First-principles data

## Y<sub>5</sub>Te in P4/mmm, no. 123, Br<sub>Te</sub>, sublattice concentration 1/4
DFT (LDA) results
remark: doubtful: it includes the strain energy of another functional's geometry
ΔE<sub>sub</sub>: 0.39 eV

## Ba4AgN (barium silver nitride) in P21/c, monoclinic
DFT (r2SCAN) results
DOS at the Fermi level: 0.54 per eV per atom